Computed values

## Cs2VO(P2O7) (Pnma)
r2SCAN+U and HSE06 results
static permittivity: 6.3

## ordered Hg0.25Cd0.75Cl2 (R-3m), native Hg interstitial (Hg_i)
r2SCAN+rVV10 with HSE06 band edges results
remark: further charges may be stable
zero phonon line (hole capture at charge +1): 2.24 eV
relaxation energy (hole capture at charge +1): 0.60 eV
mean phonon energy (hole capture at charge +1): 26 meV
lower bound on the Huang Rhys factor (hole capture at charge +1): 23.0
classical barrier to nonradiative capture (hole capture at charge +1): 1.10 eV
emission peak if radiative (hole capture at charge +1): 1.63 eV